MnSb7As24Te48 [Cm] / r2SCAN+rVV10 (remark: the magnetic order is undecided) / magnetic moment 4.07 μB per formula unit
wurtz-stannite CdAg2SiS4 / r²SCAN / magnetic moment 0.00 μB per formula unit
tetragonal intermetallic RhNiCu [P4mm] / r²SCAN (remark: another spin order may be lower) / magnetic moment 1.58 μB per formula unit
orthorhombic intermetallic TbDy2Pd [Pnma] / r²SCAN (remark: 4f moments left out) / magnetic moment 0.59 μB per formula unit
orthorhombic Swarts reagent [Ama2] / r2SCAN+D3 / magnetic moment 0.00 μB per formula unit
monoclinic intermetallic TiNb4MoSn2 [Pm] / r²SCAN / magnetic moment 0.00 μB per formula unit
Na3AsOS3 [R3m] / r²SCAN / magnetic moment 0.00 μB per formula unit
hexagonal InMo3Te3 (indium molybdenum telluride) [P63/m] / r²SCAN / magnetic moment 0.00 μB per formula unit
orthorhombic CoIrNi2Si4 (cobalt iridium nickel silicide) [Pmm2] / OFR2 / magnetic moment 0.34 μB per formula unit
rhombohedral intermetallic TiTa6W [R-3m] / r2SCAN+rVV10 / magnetic moment 0.00 μB per formula unit
Li3Mn2Ni5O12 [C2] / PBE+U (remark: another spin order may be lower) / magnetic moment 13.00 μB per formula unit
Co2CuAl2 [I4/mmm] / LAK (remark: another spin order may be lower) / magnetic moment 2.96 μB per formula unit
rhombohedral RbCrSe2 (rubidium chromium selenide) [R-3m] / r²SCAN / magnetic moment 3.0 μB per formula unit
Na2Bi4O7 [C2/c] / r2SCAN+rVV10 / magnetic moment 0.00 μB per formula unit
orthorhombic intermetallic TiV6W [Amm2] / r²SCAN / magnetic moment 0.00 μB per formula unit
L12 GaFe3 / PBEsol / magnetic moment 6.96 μB per formula unit
monoclinic thallium metaniobate [C2/c] / r²SCAN / magnetic moment 0.00 μB per formula unit
tetragonal Ca3SrSe2S2 [I4/mmm] / r2SCAN+rVV10 / magnetic moment 0.00 μB per formula unit
monoclinic Ca4MgO5 (calcium magnesium oxide) [C2/m] / r²SCAN / magnetic moment 0.00 μB per formula unit
hexagonal Zr3Ti2NiSb3 (zirconium titanium nickel antimonide) [P63/mcm] / r²SCAN / magnetic moment 0.00 μB per formula unit
Fe3O4 [Fd-3m] / LDA / magnetic moment 6.00 μB per formula unit
rhombohedral CaYPd6B (calcium yttrium palladium boride) [R-3m] / r²SCAN / magnetic moment 0.00 μB per formula unit
tetragonal intermetallic Mn2NiAu [P4/mmm] / LDA (remark: another spin order may be lower) / magnetic moment 7.95 μB per formula unit
tetragonal Sc2HfN3 (scandium hafnium nitride) [I4/mmm] / r²SCAN / magnetic moment 0.00 μB per formula unit